Calculated properties

[HSE06+SOC] TiGa5Y3O14 (No. 150), conduction-band electrons: Seebeck coefficient at 900 K (doping 1e+18 per cm³) = -738 μV/K, Seebeck coefficient at 900 K (doping 1e+19 per cm³) = -540 μV/K, Seebeck coefficient at 900 K (doping 1e+20 per cm³) = -341 μV/K, Seebeck coefficient at 900 K (doping 1e+21 per cm³) = -140 μV/K
[HSE06+SOC] CrCa3N4 (No. 62), conduction-band electrons: Seebeck coefficient at 900 K (doping 1e+18 per cm³) = -714 μV/K, Seebeck coefficient at 900 K (doping 1e+19 per cm³) = -516 μV/K, Seebeck coefficient at 900 K (doping 1e+20 per cm³) = -320 μV/K, Seebeck coefficient at 900 K (doping 1e+21 per cm³) = -139 μV/K
[r2SCAN+SOC] Ca2WO5 (P21/c), electrons: Seebeck coefficient at 900 K (doping 1e+18 per cm³) = -801 μV/K, Seebeck coefficient at 900 K (doping 1e+19 per cm³) = -602 μV/K, Seebeck coefficient at 900 K (doping 1e+20 per cm³) = -404 μV/K, Seebeck coefficient at 900 K (doping 1e+21 per cm³) = -204 μV/K
[HSE06+SOC] CaZnOSe (P63mc), holes: Seebeck coefficient at 900 K (doping 1e+18 per cm³) = 634 μV/K, Seebeck coefficient at 900 K (doping 1e+19 per cm³) = 437 μV/K, Seebeck coefficient at 900 K (doping 1e+20 per cm³) = 251 μV/K, Seebeck coefficient at 900 K (doping 1e+21 per cm³) = 115 μV/K
[r2SCAN+SOC] lead borophosphate (No. 152), conduction-band electrons: Seebeck coefficient at 900 K (doping 1e+18 per cm³) = -758 μV/K, Seebeck coefficient at 900 K (doping 1e+19 per cm³) = -560 μV/K, Seebeck coefficient at 900 K (doping 1e+20 per cm³) = -362 μV/K, Seebeck coefficient at 900 K (doping 1e+21 per cm³) = -168 μV/K
[r2SCAN+SOC] Be(H2PO2)2 (P41212), holes: Seebeck coefficient at 900 K (doping 1e+18 per cm³) = 794 μV/K, Seebeck coefficient at 900 K (doping 1e+19 per cm³) = 595 μV/K, Seebeck coefficient at 900 K (doping 1e+20 per cm³) = 397 μV/K, Seebeck coefficient at 900 K (doping 1e+21 per cm³) = 199 μV/K
[r2SCAN+SOC] witherite (barium carbonate), conduction-band electrons: Seebeck coefficient at 900 K (doping 1e+18 per cm³) = -629 μV/K, Seebeck coefficient at 900 K (doping 1e+19 per cm³) = -431 μV/K, Seebeck coefficient at 900 K (doping 1e+20 per cm³) = -239 μV/K, Seebeck coefficient at 900 K (doping 1e+21 per cm³) = -83 μV/K
[r2SCAN+SOC] BaGe2F6 (No. 15), conduction-band electrons: Seebeck coefficient at 900 K (doping 1e+18 per cm³) = -793 μV/K, Seebeck coefficient at 900 K (doping 1e+19 per cm³) = -595 μV/K, Seebeck coefficient at 900 K (doping 1e+20 per cm³) = -396 μV/K, Seebeck coefficient at 900 K (doping 1e+21 per cm³) = -196 μV/K
[r2SCAN+SOC] Y2(CN2)3 (C2/m), electrons: Seebeck coefficient at 900 K (doping 1e+18 per cm³) = -686 μV/K, Seebeck coefficient at 900 K (doping 1e+19 per cm³) = -488 μV/K, Seebeck coefficient at 900 K (doping 1e+20 per cm³) = -290 μV/K, Seebeck coefficient at 900 K (doping 1e+21 per cm³) = -96 μV/K
[r2SCAN+SOC] InGeTe3 (No. 162), conduction-band electrons (remark: The undoped crystal's own electrons and holes change the coefficient by 10 μV/K or more up to 10¹⁸ per cm³ at 600 K and up to 10¹⁹ at 900 K, and the second set's often at heavier doping and lower temperature too. Those values hang on the gap, and on giving electrons and holes the same relaxation time. r2SCAN usually makes a gap too narrow. HSE06 gives these bands a gap of 0.78 eV): Seebeck coefficient at 900 K (doping 1e+18 per cm³) = -167 μV/K, Seebeck coefficient at 900 K (doping 1e+19 per cm³) = -369 μV/K, Seebeck coefficient at 900 K (doping 1e+20 per cm³) = -246 μV/K, Seebeck coefficient at 900 K (doping 1e+21 per cm³) = -84 μV/K
[HSE06+SOC] ScAgSrTe3 (No. 11), valence-band holes: Seebeck coefficient at 900 K (doping 1e+18 per cm³) = 426 μV/K, Seebeck coefficient at 900 K (doping 1e+19 per cm³) = 386 μV/K, Seebeck coefficient at 900 K (doping 1e+20 per cm³) = 209 μV/K, Seebeck coefficient at 900 K (doping 1e+21 per cm³) = 74 μV/K
[HSE06+SOC] magnesium orthoarsenate (No. 14), conduction-band electrons: Seebeck coefficient at 900 K (doping 1e+18 per cm³) = -535 μV/K, Seebeck coefficient at 900 K (doping 1e+19 per cm³) = -338 μV/K, Seebeck coefficient at 900 K (doping 1e+20 per cm³) = -156 μV/K